{"formula": "YTi2Fe9", "sg": "R-3m", "xc": "r2SCAN", "E_hull [meV atom⁻¹]": 4, "atomization energy per atom [eV atom⁻¹]": 4.73, "DOS(E_F) [per eV per atom]": 0.41, "unrenormalized Sommerfeld coefficient γ_0 [mJ/(mol K²)]": 11.6, "ρ [g/cm³]": 6.83}
{"formula": "TiFeCoIn", "sg": "F-43m", "xc": "PBEsol", "minimum optical phonon frequency ω_min at the Γ point (imaginary modes negative) [cm-1]": 229.3, "mean coefficient of linear thermal expansion at T = 300 K [ppm/°C]": 9.231, "mode-averaged Grüneisen parameter at T = 300 K": 1.817, "heat capacity at constant pressure (300 K) [J/(mol K)]": 94.04, "absolute entropy at 298.15 K [J/(mol K)]": 111.44}
{"formula": "Ba2AgSn2", "sg": "C2/m", "xc": "r2SCAN", "E_hull [meV atom⁻¹]": 36, "atomization energy per atom [eV atom⁻¹]": 3.35, "DOS(E_F) [per eV per atom]": 0.64, "unrenormalized Sommerfeld coefficient γ_0 [mJ/(mol K²)]": 7.55, "ρ [g/cm³]": 5.84, "ΔE_f with SOC [eV atom⁻¹]": -0.655}
{"formula": "YMnS3", "sg": "Pnma", "xc": "r2SCAN", "phonon contribution to the entropy (T = 50 K) [J/(mol K)]": 12.5, "phonon contribution to the entropy (T = 100 K) [J/(mol K)]": 44.0, "phonon contribution to the entropy (T = 200 K) [J/(mol K)]": 104.0, "phonon contribution to the entropy (T = 298 K) [J/(mol K)]": 148.0, "phonon contribution to the entropy (T = 600 K) [J/(mol K)]": 231.0, "phonon contribution to the entropy (T = 1000 K) [J/(mol K)]": 294.0}
{"formula": "Mg31NiO32", "sg": "Pm-3m", "xc": "r2SCAN+U", "phonon contribution to the entropy (T = 50 K) [J/(mol K)]": 6, "phonon contribution to the entropy (T = 100 K) [J/(mol K)]": 83, "phonon contribution to the entropy (T = 200 K) [J/(mol K)]": 454, "phonon contribution to the entropy (T = 298 K) [J/(mol K)]": 864, "phonon contribution to the entropy (T = 600 K) [J/(mol K)]": 1805, "phonon contribution to the entropy (T = 1000 K) [J/(mol K)]": 2579}
{"formula": "MgTiRhGa", "sg": "F-43m", "xc": "PET-OMAD-S (machine-learned potential)", "minimum optical phonon frequency ω_min at the Γ point (imaginary modes negative) [cm-1]": 158.6, "mean coefficient of linear thermal expansion at T = 300 K [ppm/°C]": 12.26, "mode-averaged Grüneisen parameter at T = 300 K": 1.909, "heat capacity at constant pressure (300 K) [J/(mol K)]": 93.36, "absolute entropy at 298.15 K [J/(mol K)]": 120.16}
{"formula": "CePt", "sg": "Cmcm", "xc": "r2SCAN", "atomization energy per atom [eV atom⁻¹]": 6.03, "DOS(E_F) [per eV per atom]": 1.84, "unrenormalized Sommerfeld coefficient γ_0 [mJ/(mol K²)]": 8.66, "ρ [g/cm³]": 11.54, "ΔE_f with SOC [eV atom⁻¹]": -1.184, "lab value": "Sommerfeld coefficient 100 mJ/(mol K²) (CrB type, low-temperature value, magnetically ordered state), formation enthalpy -207.6 kJ/mol (298 K, high temperature calorimetry)"}
{"formula": "NbNiAl2", "sg": "P4/mmm", "xc": "r2SCAN", "E_hull [meV atom⁻¹]": 64, "atomization energy per atom [eV atom⁻¹]": 5.11, "DOS(E_F) [per eV per atom]": 0.44, "unrenormalized Sommerfeld coefficient γ_0 [mJ/(mol K²)]": 4.16, "ρ [g/cm³]": 6.03}
{"formula": "Ti3CO2", "sg": "Fddd", "xc": "r2SCAN", "E_hull [meV atom⁻¹]": 51, "atomization energy per atom [eV atom⁻¹]": 6.75, "DOS(E_F) [per eV per atom]": 0.40, "unrenormalized Sommerfeld coefficient γ_0 [mJ/(mol K²)]": 5.64, "ρ [g/cm³]": 5.23}
{"formula": "La2MgPd4P3", "sg": "P-4m2", "xc": "r2SCAN", "E_hull [meV atom⁻¹]": 114, "atomization energy per atom [eV atom⁻¹]": 4.65, "DOS(E_F) [per eV per atom]": 0.46, "unrenormalized Sommerfeld coefficient γ_0 [mJ/(mol K²)]": 10.9, "ρ [g/cm³]": 7.37}
{"formula": "Mg2ZrCu", "sg": "P4mm", "xc": "r2SCAN", "E_hull [meV atom⁻¹]": 42, "atomization energy per atom [eV atom⁻¹]": 3.31, "DOS(E_F) [per eV per atom]": 0.50, "unrenormalized Sommerfeld coefficient γ_0 [mJ/(mol K²)]": 4.76, "ρ [g/cm³]": 4.34}
{"formula": "La2YNi", "sg": "Pnma", "xc": "r2SCAN", "E_hull [meV atom⁻¹]": 26, "atomization energy per atom [eV atom⁻¹]": 4.32, "DOS(E_F) [per eV per atom]": 1.12, "unrenormalized Sommerfeld coefficient γ_0 [mJ/(mol K²)]": 10.52, "ρ [g/cm³]": 6.00}